With r2SCAN, we obtain for Rb2HgGeSe4 [I-42m] (-1% biaxial strain in the (100) plane) a volume per atom of 29.7 Å³ per atom. With r2SCAN, we obtain for Mn3Pd12Au [P4/mmm] a volume per atom of 15.0 Å³ per atom. With HSE06+D3, we obtain for La2GeCl2 [R-3m] (+1.6% biaxial strain in the (0001) plane) a volume per atom of 31.8 Å³ per atom. With PET-MAD-S 1.6 (machine-learned potential), we obtain for CaAu2InS4 [I-42m] a volume per atom of 22.0 Å³ per atom. Calculations on InGa2N3 [P3m1] (+2.4% biaxial strain in the (0001) plane) with PBEsol+D3(BJ) yield a volume per atom of 13.1 Å³ per atom. With r2SCAN, we obtain for Co5B2P [I4/mcm] a volume per atom of 9.1 Å³ per atom. Calculations on KCuIF [P3m1] with r²SCAN+rVV10 yield a volume per atom of 23.8 Å³ per atom. Calculations on Ta2NbIr [Fm-3m] with PBEsol yield a volume per atom of 16.4 Å³ per atom.